Simulation summary

r2SCAN + SOC run on calcium scandium sulfide CaSc₂S₄ [Pnma], CB electrons finished: S at carrier concentration 1e+18 cm⁻³ and T = 600 K = -563 μV K⁻¹, S at carrier concentration 1e+19 cm⁻³ and T = 600 K = -366 μV K⁻¹, S at carrier concentration 1e+20 cm⁻³ and T = 600 K = -182 μV K⁻¹, S at carrier concentration 1e+21 cm⁻³ and T = 600 K = -78 μV K⁻¹
r2SCAN+rVV10 run on SrSn(111) on top of Ba₂HfS₄(110) finished: shortest nearest-neighbour distance across the interface = 2.52 Å, interface dipole Δ = -0.69 eV